Calculations on Y6Mg5Sb (space group Cmmm) with DFT (r2SCAN) yield a formation energy relative to the convex hull of 41 meV per atom, an atomization energy per atom of 3.27 eV atom⁻¹, a Fermi-level density of states of 0.78 per eV per atom, a Sommerfeld constant without mass enhancement of 22.0 mJ/(mol K²), a ρ of 3.97 g/cc and an E_form (SOC) of -0.288 eV atom⁻¹.

With DFT (r2SCAN), we obtain for CoFe2Se4 (space group C2/m) a formation energy relative to the convex hull of 99 meV per atom, an atomization energy per atom of 3.75 eV atom⁻¹, a Fermi-level density of states of 0.33 per eV per atom, a Sommerfeld constant without mass enhancement of 5.53 mJ/(mol K²) and a ρ of 5.86 g/cc.

With r2SCAN+rVV10, we obtain for TlCu3Te3 (space group R-3) a formation energy relative to the convex hull of 41 meV per atom, an atomization energy per atom of 3.29 eV atom⁻¹, a Fermi-level density of states of 0.63 per eV per atom, a Sommerfeld constant without mass enhancement of 10.43 mJ/(mol K²), a ρ of 7.21 g/cc and an E_form (SOC) of -0.094 eV atom⁻¹.

Calculations on YRu2Zn2C (space group P4/mmm) with DFT (r2SCAN) yield a formation energy relative to the convex hull of 0.0 meV per atom, an atomization energy per atom of 4.87 eV atom⁻¹, a Fermi-level density of states of 0.40 per eV per atom, a Sommerfeld constant without mass enhancement of 5.64 mJ/(mol K²) and a ρ of 8.03 g/cc.

Calculations on Hf2CuAs3 (space group P-4m2) with DFT (r2SCAN) yield a formation energy relative to the convex hull of 77 meV per atom, an atomization energy per atom of 4.93 eV atom⁻¹, a Fermi-level density of states of 0.32 per eV per atom, a Sommerfeld constant without mass enhancement of 4.50 mJ/(mol K²), a ρ of 9.91 g/cc and an E_form (SOC) of -0.726 eV atom⁻¹.

With DFT (r2SCAN), we obtain for Zr3TiCu2 (space group P4/mmm) a formation energy relative to the convex hull of 68 meV per atom, an atomization energy per atom of 4.98 eV atom⁻¹, a Fermi-level density of states of 0.99 per eV per atom, a Sommerfeld constant without mass enhancement of 13.98 mJ/(mol K²) and a ρ of 6.79 g/cc.

Calculations on Sn6TeSe2S3 (space group C2/m) with r2SCAN+rVV10 yield a formation energy relative to the convex hull of 65 meV per atom, an atomization energy per atom of 3.56 eV atom⁻¹, a Fermi-level density of states of 0.03 per eV per atom, a Sommerfeld constant without mass enhancement of 1.0 mJ/(mol K²), a ρ of 5.66 g/cc and an E_form (SOC) of -0.392 eV atom⁻¹.

With DFT (r2SCAN), we obtain for Ca2Ni3PdP4 (space group P-4m2) a formation energy relative to the convex hull of 56 meV per atom, an atomization energy per atom of 4.45 eV atom⁻¹, a Fermi-level density of states of 0.52 per eV per atom, a Sommerfeld constant without mass enhancement of 12.2 mJ/(mol K²) and a ρ of 5.40 g/cc.

With DFT (r2SCAN), we obtain for La2RhPt3Ge4 (space group P-4m2) a formation energy relative to the convex hull of 13 meV per atom, an atomization energy per atom of 5.61 eV atom⁻¹, a Fermi-level density of states of 0.51 per eV per atom, a Sommerfeld constant without mass enhancement of 11.9 mJ/(mol K²), a ρ of 10.86 g/cc and an E_form (SOC) of -1.014 eV atom⁻¹.

Calculations on Ti2TaRh5 (space group Pbam) with DFT (r2SCAN) yield a formation energy relative to the convex hull of 17 meV per atom, an atomization energy per atom of 6.31 eV atom⁻¹, a Fermi-level density of states of 0.33 per eV per atom, a Sommerfeld constant without mass enhancement of 6.16 mJ/(mol K²), a ρ of 11.11 g/cc and an E_form (SOC) of -0.745 eV atom⁻¹.

Calculations on Y3Bi2Te (space group P-3m1) with r2SCAN+rVV10 yield a formation energy relative to the convex hull of 9 meV per atom, an atomization energy per atom of 4.74 eV atom⁻¹, a Fermi-level density of states of 0.30 per eV per atom, a Sommerfeld constant without mass enhancement of 4.26 mJ/(mol K²), a ρ of 7.39 g/cc and an E_form (SOC) of -1.278 eV atom⁻¹.

Calculations on Ti2Fe2RhPtAl2 (space group P-4m2) with DFT (r2SCAN) yield a formation energy relative to the convex hull of 16 meV per atom, an atomization energy per atom of 5.36 eV atom⁻¹, a Fermi-level density of states of 0.34 per eV per atom, a Sommerfeld constant without mass enhancement of 6.40 mJ/(mol K²), a ρ of 8.61 g/cc and an E_form (SOC) of -0.728 eV atom⁻¹.

Calculations on Ti3V2Ge3 (space group P63/mcm) with DFT (r2SCAN) yield a formation energy relative to the convex hull of 0.0 meV per atom, an atomization energy per atom of 5.06 eV atom⁻¹, a Fermi-level density of states of 0.43 per eV per atom, a Sommerfeld constant without mass enhancement of 8.00 mJ/(mol K²) and a ρ of 6.35 g/cc.

With DFT (r2SCAN), we obtain for ZrTiSbP (space group P63mc) a formation energy relative to the convex hull of 9 meV per atom, an atomization energy per atom of 5.22 eV atom⁻¹, a Fermi-level density of states of 0.28 per eV per atom, a Sommerfeld constant without mass enhancement of 2.68 mJ/(mol K²), a ρ of 6.17 g/cc and an E_form (SOC) of -1.144 eV atom⁻¹.

Calculations on PdCuAg (space group C2/m) with DFT (r2SCAN) yield a formation energy relative to the convex hull of 63 meV per atom, an atomization energy per atom of 3.66 eV atom⁻¹, a Fermi-level density of states of 0.29 per eV per atom, a Sommerfeld constant without mass enhancement of 2.07 mJ/(mol K²) and a ρ of 10.55 g/cc.

With DFT (r2SCAN), we obtain for Ti2NbIr5 (space group Pbam) a formation energy relative to the convex hull of 69 meV per atom, an atomization energy per atom of 7.19 eV atom⁻¹, a Fermi-level density of states of 0.52 per eV per atom, a Sommerfeld constant without mass enhancement of 9.92 mJ/(mol K²), a ρ of 15.92 g/cc and an E_form (SOC) of -0.753 eV atom⁻¹.